Co₂SiGe (space group #123)
functional: LDA (VWN)
remark: another spin order may be lower
magnetic moment per formula unit: 0.95 μB